Simulation summary

With DFT-LDA, we obtain for SrPtO₃ [Cmcm, #63] (remark: doubtful) a hole mass (harmonic mean over directions) of 1.822 m_e.
With r2SCAN meta-GGA, we obtain for K2HgCl4 [C2/m] (remark: doubtful) a hole mass (harmonic mean over directions) of 1.526 m_e.
Calculations on Li₅AgV₂S₆Se₂ [Cm, #8] with r2SCAN meta-GGA yield a hole mass (harmonic mean over directions) of 1.670 m_e, a median energy of the optical transitions of 4.896 eV and an energy of mixing from Ag3VS3Se and Li3VS3Se in the R3m structure of -5.796 meV/atom.
With DFT-LDA, we obtain for cadmium sulfide [R3m, #160] a hole mass (harmonic mean over directions) of 0.329 m_e. In experiments on CdS (P63mc), the hole mass is 0.8 m_e (300 K).